Simulation summary

Task: estimate the GGA-PBEsol result for tetragonal yttrium nickel aluminum silicide (Y$_2$NiAl$_4$Si$_2$) [I4/mmm].
Answer: cell volume per atom 17.6 Å3/atom